Simulation summary

Crystal & Space group & Method & Remark & Result \\
\hline
V2Ta4C3N3 & P3m1 & DFT-HSE06 & - & unit cell volume 123.4 Å³; number of formula units Z 1 \\
Y4Ti3O12 & R-3, #148 & DFT-r2SCAN & - & unit cell volume (hexagonal axes) 644.1 Å³; number of formula units Z 3 \\
HfNiCuAl & F-43m & DFT-HSE06 & - & unit cell volume 229.3 Å³; number of atoms in the cell 16 \\
In2Au4SbBi & Fmmm & DFT-PBEsol & - & unit cell volume 738.1 Å³; number of atoms in the cell 32 \\
GaB3N2As2 & Pmm2, #25 & GFN1-xTB (tight binding) & doubtful: it relaxed to a cell whose proportions differ from the given one's by over 8% & unit cell volume (8 atoms) 112.8 Å³ \\
Tc3P & I-42m & DFT-r2SCAN & - & unit cell volume 433.6 Å³; number of formula units Z 8 \\
Cd2LaSbO6 & R-3, #148 & MACE-MPA-0 (machine-learned potential) & - & unit cell volume (hexagonal axes) 437.2 Å³; number of atoms in the cell 30; volume per atom 14.57 Å³ \\
Ta3NbV2N6 & P-6, #174 & DFT (LDA) & - & unit cell volume 123.4 Å³; number of formula units Z 1 \\
Ga3AlN2As2 & Cm & DFT-r2SCAN & - & unit cell volume 259.2 Å³; number of atoms in the cell 16 \\
BaCoF4 & Cmc21, #36 & r2SCAN+rVV10 & - & unit cell volume (24 atoms) 347.8 Å³; volume per atom 14.49 Å³ \\
Ti2GaGe2Sb & Cmcm, #63 & DFT-r2SCAN & - & unit cell volume 417.4 Å³; number of formula units Z 4 \\
ordered In0.2Ga0.4Al0.4P & Imm2, #44 & DFT-PBE & - & unit cell volume (20 atoms) 437.4 Å³; volume per atom 21.87 Å³ \\
LiPtNiGa & F-43m, #216 & PET-OMat-S (machine-learned potential) & - & unit cell volume (Z = 4) 204.7 Å³ \\
LiSr2NS & P4/mmm & r2SCAN-L & - & unit cell volume (Z = 1) 102.8 Å³ \\
Hf4RhCu & P4/mmm, #123 & PET-MAD-S 1.6 (machine-learned potential) & - & unit cell volume 111.8 Å³; number of atoms in the cell 6 \\
LaTa2NbN6 & C2/m, #12 & DFT-r2SCAN & - & unit cell volume 542.0 Å³; number of atoms in the cell 40 \\
La2Ni12P7 & P-6, #174 & DFT-r2SCAN & - & unit cell volume 269.2 Å³; number of formula units Z 1; volume per atom 12.82 Å³ \\
Y3AgAu2Zn2In & Amm2, #38 & DFT-r2SCAN & - & unit cell volume (18 atoms) 384.8 Å³ \\
Ba3Sr3Mg2 & Immm & DFT-r2SCAN & - & unit cell volume (16 atoms) 808.6 Å³; volume per atom 50.54 Å³ \\
FeB-type TiSi & Pnma & PET-OMat (a learned potential that was trained on PBE), at its own relaxed structure and not DFT's & - & unit cell volume 119.6 Å³; number of atoms in the cell 8 \\
pyrite-type PdAs2 & - & PET-OMat-S (machine-learned potential) & - & unit cell volume (12 atoms) 224.2 Å³ \\
MnPdSeS3 & Cm, #8 & r2SCAN+rVV10 & - & unit cell volume (12 atoms) 228.7 Å³ \\
Gd2HfN2S2 & I4/mmm & DFT-PBEsol & - & unit cell volume 239.1 Å³; number of atoms in the cell 14 \\
Pd4BiP & P21/m, #11 & DFT-r2SCAN & - & unit cell volume (12 atoms) 206.4 Å³; volume per atom 17.20 Å³ \\
Cr2V3O6 & C2/m, #12 & r2SCAN+U & - & unit cell volume 222.6 Å³; number of formula units Z 2 \\
HgAlSI & P3m1, #156 & DFT-HSE06 & - & unit cell volume (4 atoms) 130.4 Å³ \\
SiI4 & Pa-3, #205 & PET-MAD (a learned potential that was trained on r2SCAN), at its own relaxed structure and not DFT's & - & unit cell volume (Z = 8) 1793 Å³; volume per atom 44.82 Å³ \\
ordered YScSe1.5S0.5 & Pm, #6 & mBEEF & - & unit cell volume 174.2 Å³; number of atoms in the cell 8; volume per atom 21.77 Å³ \\
PbZn4Se2Te3 & I-4m2, #119 & DFT-PBEsol & - & unit cell volume 568.9 Å³; number of formula units Z 2; volume per atom 28.44 Å³ \\
Sr2Sn(OH)8 & P21/c, #14 & DFT-r2SCAN & - & unit cell volume 373.2 Å³; number of formula units Z 2 \\
V2Pd & Fmmm, #69 & SCAN+rVV10 & - & unit cell volume (12 atoms) 162.4 Å³; volume per atom 13.53 Å³ \\
Ba3PbF8 & Pm-3m & SevenNet-0 (machine-learned potential) & - & unit cell volume (Z = 1) 238.9 Å³ \\